DFT results

crystal & space group & case & method & result \\
\hline
PdGa5 & - & - & r2SCAN meta-GGA & volume change on forming from the elements -7.45 %; heat of formation -128.46 kJ/mol; energy above competing phases 7.02 kJ/mol; Young's modulus 113.600 GPa; bulk modulus 86.3 GPa; shear modulus 44.4 GPa \\
CuAgO$_2$ & P2$_1$/c, no. 14 & (010) surface, 4.9 Å thick film & PBEsol+DMFT & electronic heat capacity coefficient γ 13.924 mJ/(mol K²) \\
PdIr$_3$Sc$_4$ & P4/mmm, no. 123 & - & r2SCAN meta-GGA & energy above hull 6 meV/atom; cohesive energy 6.27 eV/atom; states at Fermi level 0.42 per eV per atom; unenhanced Sommerfeld coefficient 7.84 mJ/(mol K²); density 10.63 g/cm³; formation energy with spin-orbit coupling -1.059 eV/atom \\
NbHfC$_2$ & P4/mmm, no. 123 & - & DFT (PBEsol) & lowest optical phonon at the zone centre (negative if imaginary) 192.6 cm⁻¹; mean linear thermal expansion coefficient at 300 K 5.599 10⁻⁶/K; thermal expansion coefficient across the c axis at 300 K 5.715 10⁻⁶/K; thermal expansion coefficient along the c axis at 300 K 5.367 10⁻⁶/K; mean Grüneisen parameter at 300 K 1.802; heat capacity at constant pressure at 300 K 75.44 J/(mol K) \\